Computed values

crystal; symmetry; system; functional; remark; magnetization M [μB/atom]
TaHfGa2N5; P63mc; -; r2SCAN meta-GGA; -; 0.0
Co4VHf3; P4/mmm; -; GGA-PBEsol; -; 0.5
MnNi; P4/mmm; -; PBE+D3; in its own antiferromagnetic order; 0.0
NaYSe2O6; Pna21; -; r2SCAN+rVV10; -; 0.0
Co6MgGe6; P-62m; -; r2SCAN meta-GGA; -; 0.0
Ti4ZrN4; I4/m; -; r2SCAN meta-GGA; -; 0.0
CrPt12Zn3; P4/mmm; -; r2SCAN meta-GGA; -; 0.2
GaN; P42/mnm; -; HSE06 hybrid DFT; -; 0.0
VMnPbCl6; P-31c; -; r2SCAN+U+rVV10; -; 0.0
Mn2RuC6N6; P-31m; -; r2SCAN meta-GGA; -; 0.0
Pt4Si; P-421c; -; r2SCAN meta-GGA; -; 0.0
Cr5TlSe8; C2/m; -; optB86b-vdW; -; 0.2
TiAu5; Cmmm; at 20 GPa; r2SCAN meta-GGA; -; 0.2
MnSr2I6; P-31m; -; HISS; -; 0.6
PdNi3O6; R3; -; r2SCAN+U; -; 0.4
MgCu4In; F-43m; -; r2SCAN meta-GGA; -; 0.0
Ir2ScBa3O9; P-3m1; -; r2SCAN meta-GGA; -; 0.2
ReVZr2; R-3m; -; v2-sregTM; -; 0.0
Ce(H2PO2)3·H2O; P-1; -; r2SCAN+rVV10; -; 0.1
Zn3Zr4; P6/mmm; -; r2SCAN meta-GGA; -; 0.0
GeS2; P-3; -; r2SCAN+D4; -; 0.0
NiCeBaSe4; P21/m; -; r2SCAN+rVV10; -; 0.0
Cd3Te2S; P31m; -; r2SCAN meta-GGA; -; 0.0
CdFeI4; I-4; -; r2SCAN+U+rVV10; -; 0.0